Simulation summary

Within DFT-r2SCAN, CoPt (Pmma) is found to have a DOS at the Fermi level of 0.66 per eV per atom.

Within DFT-HSE06, Sn₂GeSi₅ (No. 156) ((0001)-plane biaxial strain: -1.6%) (remark: without LO-TO splitting) is found to have a maximum zone-center phonon frequency (no LO-TO splitting) of 474 cm-1.

Si₀.₆Al₀.₄O₁.₈ in contact with GaN was studied in r2SCAN with hybrid band edges (remark: a learned potential made the glass; this method failed a lab check: barrier for electrons), where its conduction band discontinuity (Si₀.₆Al₀.₄O₁.₈ minus GaN) equals 4.02 eV.

A pair made of a Mo dopant on an In site and a C dopant on an O site in bixbyite indium(III) oxide (No. 206) was studied in DFT-HSE06 (remark: C_O–Mo_In(+6) has rearranged away from the named sites; C_O–Mo_In(+6) may not be converged; the host may rearrange around C_O–Mo_In(+6); the host may rearrange around C_O(+4); a level of C_O–Mo_In may be missing), where its complex binding energy (C_O•••• + Mo_In•• → (C_O–Mo_In)••••••, positive = bound) equals -2.59 eV.

InAl2Sb3 (Cc) was studied in DFT-r2SCAN, where its refractive index n for polarisation along θ = 39° from z, φ = 180° from x equals 3.349, its refractive index for polarisation parallel to the b-axis equals 3.363 and its refractive index n for polarisation along θ = 51° from z, φ = 0° from x equals 3.373.

Within DFT-r2SCAN, KZn(BH4)Cl2 (P21/m) (remark: has imaginary modes; without LO-TO splitting) is found to have a maximum zone-center phonon frequency (no LO-TO splitting) of 2561 cm-1.

SnNiBa (No. 12) was studied in DFT-r2SCAN, where its mean atomic volume equals 28.0 Å^3/atom.

Within r2SCAN+rVV10, Li₂KAsBr₆ (No. 148) is found to have an electron density-of-states effective mass of 5.3 mₑ, an effective density of states for electrons at room temperature of 3e+20 cm^-3, an energy separation to the next conduction band of 0.04 eV, an effective hole mass of 3.4 mₑ, a mh* (DOS) of 13 mₑ and a valence band effective density of states Nv at room temperature of 1.2e+21 cm^-3.